Computed values

Compound; Space group; Theory; Crystal density [g/cm3]; E_coh [eV atom⁻¹]; DOS(EF) [per eV per atom]
η-Mn3N2; I4/mmm; r²SCAN+rVV10; 6.12; 4.64; 0.289